Computed values

r²SCAN + SOC predicts that monoclinic aluminum monosulfide (C2/m, monoclinic) has a valence-band spin-splitting energy of 0.00 meV, a spin-splitting coefficient αVB of 0.00 eV Å, a spin-splitting energy ΔE (CB) of 0.00 meV and a linear spin-splitting coefficient of the conduction band of 0.00 eV Å.